{"compound": "Sc2RuAl", "space_group": "P4/mmm, no. 123", "method": "r2SCAN meta-GGA", "mean net atomic charge of Sc from Bader analysis [e]": 1.45, "mean net atomic charge of Ru from Bader analysis [e]": -1.88, "mean net atomic charge of Al from Bader analysis [e]": -1.02}
{"compound": "PdF2", "space_group": "Pa-3, no. 205", "method": "r2SCAN meta-GGA", "mean net atomic charge of Pd from Bader analysis [e]": 1.33, "mean net atomic charge of F from Bader analysis [e]": -0.67}
{"compound": "Sr2Ni4Ga3Si", "space_group": "P-4m2, no. 115", "method": "r2SCAN meta-GGA", "mean net atomic charge of Sr from Bader analysis [e]": 1.36, "mean net atomic charge of Ni from Bader analysis [e]": -0.58, "mean net atomic charge of Ga from Bader analysis [e]": -0.08, "mean net atomic charge of Si from Bader analysis [e]": -0.17}
{"compound": "Pd9PtAg2", "space_group": "P4/mmm, no. 123", "method": "r2SCAN meta-GGA", "mean net atomic charge of Pd from Bader analysis [e]": -0.01, "mean net atomic charge of Pt from Bader analysis [e]": -0.20, "mean net atomic charge of Ag from Bader analysis [e]": 0.15}